{"formula": "CuAuZnGeTe₄", "sg": "No. 82", "xc": "PET-MAD-S 1.6 (machine-learned potential)", "unit-cell volume [Å³]": 458.0, "number of formula units Z": 2, "volume per atom [Å³]": 28.63}
{"formula": "TlOsO3", "sg": "R-3", "xc": "vdW-DF-cx", "volume of the unit cell (hexagonal axes) [Å³]": 490.2, "number of atoms in the cell": 30}
{"formula": "mullite-type BiMn₂O₅", "xc": "revTPSS", "unit cell volume [Å³]": 368.6, "number of atoms in the cell": 32}
{"formula": "ScSbF₆", "sg": "No. 1", "xc": "r2SCAN+rVV10", "unit cell volume [Å³]": 1187, "number of atoms in the cell": 80}